rubidium aluminum oxide (RbAlO2) [Fd-3m, No. 227] | SevenNet-0+D3(BJ) (machine-learned potential) | cell volume 524.1 Å³ | number of formula units Z 8
BiHgO2I [P4mm, No. 99] | rev-vdW-DF2 | cell volume (5 atoms) 118.4 Å³
beryllium cobalt sulfide (Be3CoS4) [Pmn21, No. 31] | r²SCAN | cell volume (16 atoms) 247.4 Å³
intermetallic Ba2SrSc [P4mm, No. 99] | r2SCAN+SOC | cell volume (4 atoms) 198.6 Å³